With r²SCAN+rVV10, we obtain for amorphous Sn50Ge30Zn20 oxide (remark: a learned potential made the glass) a density ρ of 5.84 g/cm3. Calculations on orthorhombic Ir6Mg5Nb (Immm) with r²SCAN yield an optical absorption per unit volume of a small spherical particle in water between 400 and 700 nm of 14 μm²/μm³ and an optical absorption per unit volume of a small spherical particle in water between 700 and 1350 nm of 6.3 μm²/μm³. Calculations on orthorhombic BClSe (Amm2) with HSE06+D3 yield a cell parameter a of 3.202 Å, a b of 7.584 Å, a length of lattice vector c of 6.510 Å, a density ρ of 2.631 g/cm3, an average nearest-neighbor distance of 1.799 Å and an average Cl nearest-neighbor distance of 1.718 Å. With r²SCAN, we obtain for rhombohedral BiMg2N (R-3m) a 6s-projected local density of states at the Fermi level per eV per bismuth atom of 0.028, a 6p-projected local density of states at the Fermi level per eV per bismuth atom of 0.33 and a 2p-projected local density of states at the Fermi level per eV per nitrogen atom of 0.012. Calculations on HfB2O5 (P21/c) with PBE+D3 yield a cell volume per atom of 9 A^3/atom. With r²SCAN + spin-orbit coupling, we obtain for holes in Sc2Te3 (R-3) (remark: The undoped crystal's own electrons and holes change the coefficient by 10 μV/K or more up to 10¹⁸ per cm³ at 300 K, up to 10¹⁹ at 600 K and up to 10²⁰ at 900 K, and the second set's often at heavier doping and lower temperature too. Those values hang on the gap, and on giving electrons and holes the same relaxation time. r2SCAN usually makes a gap too narrow. HSE06 gives these bands a gap of 0.56 eV) a peak relaxation-time-normalized power factor at 300 K of 3.3 ×10¹⁰ W/(m K² s), a peak relaxation-time-normalized power factor at 600 K of 9.1 ×10¹⁰ W/(m K² s) and a peak relaxation-time-normalized power factor at 900 K of 16 ×10¹⁰ W/(m K² s). With r²SCAN, we obtain for CaYCu (I4mm) an unscreened Drude plasma frequency ħω_p of 3.63 eV, a lowest plasmon frequency of 10.96 eV, a plasmonic FOM (−Re ε/Im ε) at 633 nm of 0.62, a solar energy absorption of an opaque layer of 41 %, a daylight transmission at 10 nm thickness of 41 % and a hyperbolic bandwidth of 0.00 eV. Calculations on amorphous Zr75Ni25 alloy (at.%) with r²SCAN (remark: a learned potential made the glass) yield a harmonic heat capacity at 500 K of 0.296 kJ/(kg K) and a harmonic heat capacity at 600 K of 0.297 kJ/(kg K). Calculations on cubic Mo2O4Zn (Fd-3m) with r²SCAN+U yield an average Bader volume of Zn of 11.2 Å³, an average Bader volume of Mo of 12.0 Å³ and an average Bader volume of O of 12.2 Å³. Calculations on triclinic AgI3MnO9 (P-1) with r²SCAN+rVV10 yield a density of states effective mass of holes of 13 m_0, an effective density of states for holes at T = 300 K of 1.2e+21 cm^-3 and a splitting between the top valence band and the next same-spin band of 0.00 eV. With r²SCAN, we obtain for Ca2CrO4(IO3)2·H2O (P21/c) a Cr 3d electron count per atom (filled states) of 3.9, a centroid of the occupied Cr 3d PDOS (E_VBM = 0) of -3.52 eV, a H 1s electron count per atom (filled states) of 0.3, a centroid of the occupied H 1s PDOS (E_VBM = 0) of -6.41 eV, an I 5p electron count per atom (filled states) of 2.2 and a centroid of the occupied I 5p PDOS (E_VBM = 0) of -4.66 eV. With PET-MAD-S 1.6 (machine-learned potential), we obtain for hexagonal Hf6PtSe2 (P-62m) a cell volume per atom of 19 A^3/atom. Calculations on hexagonal Hf5Si3 (P6_3/mcm) with r²SCAN yield an ε2^inter(3 eV) of 15 and an ε2^inter(5 eV) of 8.8. Calculations on the (130) surface of La3AlO6 (Cmc21) (ending in O over La) with r²SCAN yield an occupied surface-state energy relative to the VBM of 0.46 eV, a depth of empty surface states below the conduction band minimum of 0.82 eV and a mean in-plane tensile surface stress of 0.3 N/m. Calculations on TiVSnC (P-3m1) with r²SCAN yield an average Bader volume of Ti of 9.8 Å³, an average Bader volume of V of 9.7 Å³, an average Bader volume of Sn of 24.4 Å³ and an average Bader volume of C of 12.7 Å³. Calculations on a tetragonal Co2B (101) contact on orthorhombic Sb2Se3 (100) with r²SCAN+rVV10 with HSE06 band edges (remark: this method failed a lab check: a barrier's change between two metals on one substrate) yield a Schottky barrier to the conduction band of 0.28 eV and a Schottky barrier to the valence band of 1.06 eV. With MACE-MPA-0 (machine-learned potential), we obtain for rhombohedral Hf2Mn3Nb (R-3m) an elastic stiffness constant C44 of 43.98 GPa, an isotropic Poisson ratio (VRH) of 0.345, a vL (polycrystal) of 4.817 km/s, a polycrystalline shear wave velocity of 2.345 km/s and a Debye temperature derived from elastic moduli of 312.9 K. Calculations on monoclinic Cu2GeHgS2Te2 (C2) with r²SCAN yield an average of the 4 shortest interatomic distances from the Hg site of 2.719 Å. Calculations on monoclinic Cd2Mg2SeTe3 (C2) with r²SCAN+rVV10 yield a maximum acousto-optic figure of merit M2 for longitudinal waves of 3.89 10⁻¹⁵ s³/kg, a maximum Brillouin figure of merit n⁷p²/(ρv) of 26.8 10⁻⁹ m² s/kg, a dn_avg/dP of -0.54 10⁻³ per GPa and a highest photoelastic stress coefficient of 37.7 per TPa. Calculations on hole transport in tetragonal Ag6GeO8S (I4_1/amd) with HSE06 + spin-orbit coupling yield a S (300 K, doping 1e+18 cm⁻³) of 535 uV/K, a S (300 K, doping 1e+19 cm⁻³) of 337 uV/K, a S (300 K, doping 1e+20 cm⁻³) of 152 uV/K and a S (300 K, doping 1e+21 cm⁻³) of 31 uV/K. Calculations on β-Ga2O3/β-AlxIn1−xGaO3 (x = 0.5), pseudomorphic on β-In0.25Ga1.75O3(−201) with a dielectric-dependent hybrid + spin-orbit coupling (remark: this method failed a lab check: barrier for holes) yield a valence band offset of β-Ga2O3 with respect to β-Al0.5In0.5GaO3 of -0.325 eV. With r²SCAN, we obtain for tetragonal GaIr2SbTa2 (I-42d) a B/G ratio of 2.44, a longitudinal wave speed cL of 4.77 km/s, a transverse sound velocity of 2.45 km/s, an average sound speed v_avg of 2.75 km/s, a Debye characteristic temperature of 307 K and a κph,min of 0.76 W/m·K. With PBEsol, we obtain for the (11-20) surface of trigonal AlCo (P3m1) (film thickness 4.0 Å) a surface energy γ of 2.0 J/m^2. With HSE06, we obtain for hexagonal As4Ba3P2Sr3 (P-62m) a calculated lowest direct bandgap of 1.337 eV. Calculations on monoclinic CoLiNaS2 (Cm) with PET-OMat-S (machine-learned potential) yield a ΔEf of -0.8 eV atom⁻¹. With r²SCAN+rVV10, we obtain for rhombohedral PtSe2 (R-3m) (300 K) a third-order anharmonic force in classically sampled thermal configurations as a percent of the harmonic force of 14, a percent of heat-carrying phonon scattering due to four-phonon processes of 5 and a percentage contribution of tunneling to thermal conductivity of 0.00. Calculations on tetragonal B4Ba5O14Te (P4/mnc) (300 K) with r²SCAN yield a lattice thermal conductivity along the a axis within a single 100 nm grain of 0.84 W/m·K, a single-grain lattice thermal conductivity κl (b axis, 100 nm grain) of 0.84 W/m·K and a single-grain lattice thermal conductivity κl (c axis, 100 nm grain) of 0.70 W/m·K. With r²SCAN+rVV10 shifted to the HSE06 gap, we obtain for tetragonal Br6SeTl2 (I4/m) a calculated onset energy in excess of the band gap Eg of 0.31 eV, a direct-transition absorption onset at α = 10 × 10⁴ cm⁻¹ of 2.74 eV, an absorption coefficient at 589 nm from direct transitions of 0.00 per μm and an ideal solar cell efficiency η (thickness L = 0.5 μm, direct absorption) of 8.8 %. Calculations on orthorhombic Ir2Ru3V3 (Pmmm) with r²SCAN yield a logarithmic derivative of the magnetic moment with respect to volume of 4.49 and a bulk modulus of 291 GPa. Calculations on orthorhombic IrPV (Pnma) with r²SCAN yield a magnetic ordering temperature in the mean-field approximation of 943 K, a Weiss temperature of -774 K and a magnon band width of 288 meV. With r²SCAN shifted to the HSE06 gap, we obtain for α-C3Mg2 an index of refraction along a at a wavelength of 589 nm of 3.02, an index of refraction for b-polarized light (589 nm) of 2.42 and a c-axis refractive index at 589 nm of 1.94. With r²SCAN, we obtain for monoclinic PdS12Ti6 (C2/m) a real dielectric function ε1(633 nm) of 6.7 and an imaginary dielectric function ε2(633 nm) of 14.